1. Ta2SrSi2C in P4/mmm: DFT (PBEsol) product of resistivity and electron mean free path in the ab plane 22.16 10⁻¹⁶ Ω m², ρ0λ along c 54.05 10⁻¹⁶ Ω m², VRH Poisson's ratio 0.252, longitudinal acoustic velocity (polycrystalline average) 5.638 km s⁻¹, isotropic aggregate VS 3.248 km s⁻¹, Debye characteristic temperature from elastic data 413.8 K
2. AlCuNiPd in I-4m2: r2SCAN meta-GGA product of resistivity and electron mean free path in the ab plane 14.35 10⁻¹⁶ Ω m², ρ0λ along c 6.465 10⁻¹⁶ Ω m²